Calculated properties

Formula  Symmetry  Functional  Result
S  Cmmm  vdW-DF-cx  cell volume 33.85 Å³; number of atoms in the cell 2
SnSiO4  I41/a  PW91  volume of the conventional unit cell 246.0 Å³; number of atoms in the cell 24; volume per atom 10.25 Å³
smithsonite (ZnCO3)  R-3c  DFT (r2SCAN)  conventional cell volume (hexagonal axes, 30 atoms) 281.4 Å³
theta-Al2O3  -  vdW-DF  conventional cell volume 197.1 Å³; number of atoms in the cell 20
YBiAl2O6  I-42m  DFT (PBE)  volume of the unit cell 213.3 Å³; number of formula units Z 2
Ti2P2As3I3  Cm  PBE+D3(BJ)  unit cell volume (Z = 2) 486.0 Å³
AlSiO3  P-31m  DFT (r2SCAN)  unit cell volume 107.4 Å³; number of atoms in the cell 10; volume per atom 10.74 Å³
Ga3V3N8  P-6  DFT (PBEsol)  conventional cell volume (Z = 1) 179.8 Å³
SbSiSe4  C2/c  r2SCAN+rVV10  unit cell volume (Z = 8) 1420 Å³
rock-salt NbC  -  DFT (r2SCAN)  cell volume V 90.08 Å³; number of formula units Z 4
CaCd2  P63/mmc  SevenNet-l3i5 (machine-learned potential)  unit cell volume 309.5 Å³; number of atoms in the cell 12
PtS  P42/mmc  DFT (r2SCAN)  unit-cell volume (4 atoms) 74.69 Å³
Ge6SSe3Te2  Cm  DFT (PBEsol)  volume of the unit cell 552.0 Å³; number of atoms in the cell 24; volume per atom 23.00 Å³
Ga2NbSbO8  Cm  DFT (PBEsol)  unit cell volume (Z = 2) 299.3 Å³
β-V2N  P-31m  DFT (PBEsol)  volume of the unit cell (9 atoms) 91.48 Å³; volume per atom 10.16 Å³
Re2SSe3  P3m1  PBE+D3(BJ)  volume of the conventional unit cell 109.7 Å³; number of formula units Z 1